[r2SCAN] Hf3ZrC2N2 (P-6m2): unit cell volume = 97.57 Å³, number of atoms in the cell = 8
[CHGNet 0.3.0 (machine-learned potential)] Hf₃Ge₂ (P4/mbm, tetragonal): unit cell volume = 189.9 Å³, number of atoms in the cell = 10
[PBE+D3] orthorhombic PbO: unit cell volume = 162.8 Å³, number of formula units Z = 4, volume per atom = 20.35 Å³
[MACE-MPA-0 (machine-learned potential)] MgZnSnO₄ (Pmc2₁, orthorhombic): unit cell volume = 166.7 Å³, number of formula units Z = 2
[vdW-DF3-opt2] HfTe5 (Pmmn): unit cell volume = 413.5 Å³, number of formula units Z = 2
[r2SCAN] Hf₃ZrB₂S₂ (P3m1, trigonal): unit cell volume = 128.2 Å³, number of atoms in the cell = 8, volume per atom = 16.03 Å³
[r2SCAN] Sc₃TlC (Pm-3m, cubic): unit cell volume = 93.80 Å³, number of formula units Z = 1
[r2SCAN+rVV10] TaRu₅ (Cmmm, orthorhombic): unit cell volume (12 atoms) = 169.8 Å³, volume per atom = 14.15 Å³
[r2SCAN] YMo₄N₅ (P2/c, monoclinic): unit cell volume (20 atoms) = 243.6 Å³, volume per atom = 12.18 Å³
[PBEsol] Pb₂CoZnS₄ (P4/mmm, tetragonal): unit cell volume (8 atoms) = 192.8 Å³, volume per atom = 24.09 Å³
[OFR2] Ti₂ZnSb₃ (P-4m2, tetragonal): unit cell volume = 118.9 Å³, number of atoms in the cell = 6
[PBE0] α-CeC₂: unit cell volume = 97.08 Å³, number of formula units Z = 2, volume per atom = 16.18 Å³
[r2SCAN] Ba₂Sb₂O₅ (P2₁/c, monoclinic): unit cell volume (Z = 2) = 321.7 Å³
[GFN1-xTB (tight binding)] CoTi₂S₄ (C2/m, monoclinic) (remark: doubtful: it relaxed to a cell whose proportions differ from the given one's by over 8%): unit cell volume = 214.9 Å³, number of atoms in the cell = 14
[r2SCAN+rVV10] CaIn (I4/mmm, tetragonal): unit cell volume (Z = 8) = 444.5 Å³, volume per atom = 27.78 Å³
[MACE-MPA-0 (machine-learned potential)] TaWMo3Cu (R3m): unit cell volume (hexagonal axes, 18 atoms) = 284.1 Å³
[r2SCAN] Y2O3 (P21/m): unit cell volume (20 atoms) = 274.1 Å³
[r2SCAN] Ca₃FeNb₂O₉ (P-3m1, trigonal): unit cell volume (15 atoms) = 185.6 Å³, volume per atom = 12.37 Å³
[rev-vdW-DF2] Pt₂Ga (P-62m, hexagonal): unit cell volume (Z = 3) = 136.9 Å³
[r2SCAN+D3(BJ)] TaS₂H (R3m, rhombohedral): unit cell volume (hexagonal axes) = 180.2 Å³, number of atoms in the cell = 12
[SevenNet-0 (machine-learned potential)] Nb₂Cr₃ (I4/mmm, tetragonal): unit cell volume (Z = 2) = 142.2 Å³
[r2SCAN] Cs4Be3O5 (C2/c): unit cell volume = 895.7 Å³, number of formula units Z = 4, volume per atom = 18.66 Å³
[r2SCAN] Zr₅Bi (Cmmm, orthorhombic): unit cell volume = 279.8 Å³, number of atoms in the cell = 12
[r2SCAN] CsRe3O6F10 (P-1): unit cell volume (40 atoms) = 672.8 Å³
[PBEsol] monoclinic ZnWO₄: unit cell volume (Z = 2) = 131.6 Å³
[r2SCAN] ScMg₃ (I-43m, cubic): unit cell volume = 743.0 Å³, number of atoms in the cell = 32
[HSE06] Ti₂AuC (R-3m, rhombohedral): unit cell volume (hexagonal axes) = 165.0 Å³, number of atoms in the cell = 12, volume per atom = 13.75 Å³
[PBEsol] CuAu-ordered InGaSb2 (P-4m2): unit cell volume = 126.1 Å³, number of formula units Z = 1
[PBEsol] BaAu₃Si (R3m, rhombohedral): unit cell volume (hexagonal axes, Z = 3) = 338.6 Å³
[PET-OMat-S (machine-learned potential)] RhCo₆Ni (Pm, monoclinic): unit cell volume (Z = 1) = 90.72 Å³
[r2SCAN] Li₁₂Pa₃WSe₁₆ (P1, triclinic): unit cell volume = 690.2 Å³, number of atoms in the cell = 32
[PBEsol] GaSn₃C₃N (Pm, monoclinic): unit cell volume = 118.7 Å³, number of formula units Z = 1, volume per atom = 14.84 Å³